Calculated properties

When SrCdS$_2$ in Pnma, no. 62 is calculated with r²SCAN, the volumetric mass density is 4.47 g/cm^3, the signed distance to the hull of all other phases (positive above) is 51 meV/atom and the cohesive energy (E$_{coh}$) is 3.78 eV/atom.
When NbIn5Al in P-62m is calculated with r²SCAN, the volumetric mass density is 6.98 g/cm^3, the cohesive energy (E$_{coh}$) is 3.18 eV/atom and the electronic DOS g(E$_F$) is 0.46 per eV per atom.
When AgBiTe$_2$ in R$\bar{3}$m, no. 166 is calculated with r²SCAN+rVV10, the volumetric mass density is 8.18 g/cm^3, the signed distance to the hull of all other phases (positive above) is 13 meV/atom, the cohesive energy (E$_{coh}$) is 2.87 eV/atom and the electronic DOS g(E$_F$) is 0.04 per eV per atom. Experiment gives AgBiTe2 (phase not stated) a density of 8.14 g/cm³ (X-ray density).
We ran r²SCAN on Na$_2$Ru(NO)(NO$_2$)$_4$(OH)·2H$_2$O in C2/m, no. 12 and found that its volumetric mass density is 2.37 g/cm^3.
We ran r²SCAN+rVV10 on zeta-Ti$_4$N$_3$ and found that its volumetric mass density is 5.22 g/cm^3, its signed distance to the hull of all other phases (positive above) is 20 meV/atom, its cohesive energy (E$_{coh}$) is 6.68 eV/atom and its electronic DOS g(E$_F$) is 0.49 per eV per atom.
We ran r²SCAN on Mg$_5$CdTe$_6$ in P31m, no. 157 and found that its volumetric mass density is 4.062 g/cm^3, its average distance from each atom to its closest neighbor is 2.801 Å, its unit-cell edge length a is 7.940 Å, its unit-cell parameter c is 7.484 Å and its average distance from Mg to its 4 nearest neighbors is 2.800 Å.
We ran r²SCAN on CaAuInO$_4$ in C2/c, no. 15 and found that its volumetric mass density is 6.47 g/cm^3 and its cohesive energy (E$_{coh}$) is 4.31 eV/atom.
When C14H14N4S6 in P-1 is calculated with r²SCAN+D3(BJ), the volumetric mass density is 1.658 g/cm^3, the average distance from each atom to its closest neighbor is 1.215 Å, the unit-cell edge length a is 4.357 Å, the lattice constant b is 8.905 Å, the unit-cell parameter c is 11.64 Å and the mean radius of the first coordination shell around the sulfur site is 1.683 Å.
We ran r²SCAN on HgCdBe$_2$Te$_4$ in I$\bar{4}$2m, no. 121 and found that its volumetric mass density is 6.13 g/cm^3, its signed distance to the hull of all other phases (positive above) is 58 meV/atom and its cohesive energy (E$_{coh}$) is 2.64 eV/atom.
When amorphous Ta$_{0.56}$W$_{0.25}$Ge$_{0.19}$O$_{2.53}$ is calculated with r²SCAN+rVV10 (remark: a learned potential made the glass), the gravimetric density is 6.371 g/cm^3, the tensile modulus is 67.540 GPa, the mean cation coordination number is 5.282, the average nearest-neighbor bond length is 1.896 Å and the E$_{form}$ is -2.584 eV/atom.
When Mg$_2$Pt$_3$In in P$\bar{3}$m1, no. 164 is calculated with r²SCAN (remark: elastically unstable), the volumetric mass density is 12.7 g/cm^3.
We ran r²SCAN+U+rVV10 on CoCl$_2$·H$_2$O in Pna2$_1$, no. 33 and found that its volumetric mass density is 2.87 g/cm^3.
When Li$_6$BaCd$_2$O$_6$ in R$\bar{3}$, no. 148 is calculated with PBEsol, the volumetric mass density is 4.97 g/cm^3 and the signed distance to the hull of all other phases (positive above) is 75 meV/atom.
When MnAg$_2$Sn in Fm$\bar{3}$m, no. 225 is calculated with r²SCAN, the volumetric mass density is 8.747 g/cm^3, the average distance from each atom to its closest neighbor is 2.885 Å, the unit-cell edge length a is 6.662 Å and the ⟨d$_{NN}$⟩ (Ag site, 8-fold coordination) is 2.885 Å.
We ran r²SCAN on LiCo$_4$B$_4$ in P4$_2$/n, no. 86 and found that its volumetric mass density is 5.60 g/cm^3, its signed distance to the hull of all other phases (positive above) is 6 meV/atom, its cohesive energy (E$_{coh}$) is 5.28 eV/atom and its electronic DOS g(E$_F$) is 0.32 per eV per atom.
When amorphous In53Ga37Si10 oxide is calculated with r²SCAN+rVV10 (remark: a learned potential made the glass), the gravimetric density is 5.885 g/cm^3, the tensile modulus is 101.778 GPa, the mean cation coordination number is 5.113, the average nearest-neighbor bond length is 2.031 Å and the E$_{form}$ is -1.996 eV/atom.
When ZrTiCu$_4$In$_2$ in P4/mmm, no. 123 is calculated with r²SCAN, the volumetric mass density is 8.287 g/cm^3, the average distance from each atom to its closest neighbor is 2.702 Å, the unit-cell edge length a is 4.442 Å, the unit-cell parameter c is 6.324 Å and the ⟨d$_{NN}$⟩ (Zr site, 8-fold coordination) is 2.778 Å.
When GaC in P-1 is calculated with r²SCAN+rVV10, the volumetric mass density is 4.87 g/cm^3, the signed distance to the hull of all other phases (positive above) is 32 meV/atom, the cohesive energy (E$_{coh}$) is 5.34 eV/atom and the electronic DOS g(E$_F$) is 0.10 per eV per atom.
When hexagonal close-packed Eu is calculated with r²SCAN, the volumetric mass density is 5.91 g/cm^3. In experiments on Eu (Im-3m), the density is 5.245 g/cm³ (293 K).
When TiTa$_5$C$_3$N in P1, no. 1 is calculated with r²SCAN, the volumetric mass density is 13.32 g/cm^3, the signed distance to the hull of all other phases (positive above) is 134 meV/atom, the cohesive energy (E$_{coh}$) is 7.99 eV/atom and the electronic DOS g(E$_F$) is 0.47 per eV per atom.
We ran r²SCAN on LuRu2Ga in Fm-3m and found that its volumetric mass density is 11.81 g/cm^3, its signed distance to the hull of all other phases (positive above) is 138 meV/atom, its cohesive energy (E$_{coh}$) is 5.27 eV/atom and its electronic DOS g(E$_F$) is 1.24 per eV per atom.
When Ca$_3$InO in Pm$\bar{3}$m, no. 221 is calculated with r²SCAN, the volumetric mass density is 3.63 g/cm^3, the signed distance to the hull of all other phases (positive above) is -2 meV/atom, the cohesive energy (E$_{coh}$) is 3.87 eV/atom and the electronic DOS g(E$_F$) is 0.62 per eV per atom.
When TiIrAg$_2$ in P4/mmm, no. 123 is calculated with r²SCAN, the volumetric mass density is 11.89 g/cm^3, the average distance from each atom to its closest neighbor is 2.668 Å, the unit-cell edge length a is 3.774 Å, the unit-cell parameter c is 4.470 Å and the ⟨d$_{NN}$⟩ (Ag site, 12-fold coordination) is 2.839 Å.
We ran r²SCAN on ZrMoGa$_3$ in P6$_3$/mmc, no. 194 and found that its volumetric mass density is 7.36 g/cm^3, its signed distance to the hull of all other phases (positive above) is 317 meV/atom, its cohesive energy (E$_{coh}$) is 4.11 eV/atom and its electronic DOS g(E$_F$) is 0.47 per eV per atom.